Calculated properties

r²SCAN predicts that LaPdCrO$_{6}$ (P-31c) has a valence band effective density of states N$_{v}$ at 300 K of 6e+20 per cm³, a VB1–VB2 splitting in the spin channel of the VBM of 0.00 eV and an absolute energy difference between the majority- and minority-spin VBMs of 0.46 eV.